compound & symmetry & system & functional & remark & result \\
\hline
AlRuKH6 & P312 & - & HSE06 & - & theoretical minimum vertical band gap 3.436 eV \\
Cs4Pa3O10 & I4/mmm & at 600 K & r2SCAN & metallic, and in good metals electrons carry most of the heat; the lattice part leaves out scattering by electrons, so may be too high & κL along a in a single 100 nm grain 2.0 W/(m K); κL along b in a single 100 nm grain 2.0 W/(m K); lattice thermal conductivity κL of an individual 100 nm crystallite along the c axis 0.58 W/(m K) \\
Ba7ZrB6O18 & R-3 & Be at the B position & r2SCAN with HSE06 band edges & - & photoluminescence linewidth at room temperature for recombination of a conduction-band electron with the defect in charge state 0 0.75 eV \\
C9H23N3Si & P-1 & - & r2SCAN+rVV10 & - & nearest-neighbour bond length d(H–C) 1.09 angstrom; nearest-neighbour bond length d(N–C) 1.45 angstrom; nearest-neighbour bond length d(Si–C) 1.87 angstrom \\